Crystal & Symmetry & Theory & Result \\
\hline
ThAu$_{2}$As$_{2}$ & #164 & DFT-r2SCAN & conventional cell volume 113.8 Å³; number of atoms in the cell 5 \\
Mg$_{3}$TeSe$_{2}$ & #36 & DFT-r2SCAN & conventional cell volume 686.4 Å³; number of atoms in the cell 24 \\
Cs$_{4}$Na$_{4}$Tl$_{4}$BiSb$_{3}$ & #160 & DFT-PBEsol & conventional cell volume (hexagonal axes) 1840 Å³; number of atoms in the cell 48 \\
TiSn$_{3}$O$_{5}$ & #14 & r2SCAN+rVV10 & conventional cell volume (72 atoms) 1131 Å³ \\
Zr$_{2}$VRu$_{3}$Si$_{3}$ & #38 & PET-OMat-S (machine-learned potential) & conventional cell volume (Z = 2) 275.0 Å³; volume per atom 15.28 Å³ \\
MnFeCo$_{2}$P$_{2}$ & #31 & DFT-PBE & conventional cell volume 133.0 Å³; number of atoms in the cell 12; volume per atom 11.08 Å³ \\
Rb$_{3}$SrIO$_{6}$ & #15 & DFT-r2SCAN & conventional cell volume 841.7 Å³; number of formula units Z 4; volume per atom 19.13 Å³ \\
Nb12Mn3Fe & Fm-3 & DFT-r2SCAN & conventional cell volume (64 atoms) 1097 Å³ \\
Ti(SeO$_{3}$)$_{2}$ & #14 & DFT-r2SCAN & conventional cell volume (Z = 2) 254.2 Å³ \\
MgGa$_{2}$S$_{2}$Se$_{2}$ & #1 & DFT-PBEsol & conventional cell volume (Z = 1) 163.7 Å³; volume per atom 23.38 Å³ \\
Rb$_{2}$CdO$_{2}$ & #139 & MACE-MPA-0 (machine-learned potential) & conventional cell volume (10 atoms) 262.6 Å³ \\
HfTaTi$_{2}$Se$_{8}$ & #8 & rVV10 & conventional cell volume (Z = 2) 563.2 Å³ \\
HfZr2TaSi4 & Pmmm & PET-OMAD-S (machine-learned potential) & conventional cell volume (8 atoms) 135.0 Å³ \\
TeSbI & #156 & DFT (LDA) & conventional cell volume (3 atoms) 103.4 Å³ \\
CdY$_{3}$N & #221 & DFT-HSE06 & conventional cell volume 112.3 Å³; number of formula units Z 1 \\
NaVO$_{2}$ & #166 & r2SCAN+rVV10 & conventional cell volume (hexagonal axes) 122.2 Å³; number of formula units Z 3 \\
LuInB$_{2}$O$_{6}$ & #148 & DFT (LDA) & conventional cell volume (hexagonal axes, 30 atoms) 315.2 Å³ \\
B33 HfPt & #63 & DFT-PBEsol & conventional cell volume (Z = 4) 145.6 Å³ \\
Pb6SnS7 & R-3 & DFT-PBEsol & conventional cell volume (hexagonal axes) 1067 Å³; number of formula units Z 3 \\
RbInSe & #63 & DFT-r2SCAN & conventional cell volume (12 atoms) 406.9 Å³ \\
NdRuSn3 & Pm-3n & DFT-r2SCAN & conventional cell volume 927.6 Å³; number of formula units Z 8; volume per atom 23.19 Å³ \\
LiCuSb & #216 & DFT-PBEsol & conventional cell volume 212.5 Å³; number of atoms in the cell 12 \\
Pt3PdGe4 & Pm & PET-OMAD-S (machine-learned potential) & conventional cell volume 128.6 Å³; number of atoms in the cell 8; volume per atom 16.07 Å³ \\
Ag2Mg4ScAlS8 & Cmmm, orthorhombic & DFT-r2SCAN & conventional cell volume 577.3 Å³; number of formula units Z 2; volume per atom 18.04 Å³ \\